Calculated properties

r²SCAN+U predicts that PtCuNaO₄ (C2/m, #12) has a Bader volume averaged over Na sites of 8.6 Å^3, a Bader volume averaged over Cu sites of 10.0 Å^3, a Bader volume averaged over Pt sites of 12.8 Å^3 and a Bader volume averaged over O sites of 13.3 Å^3.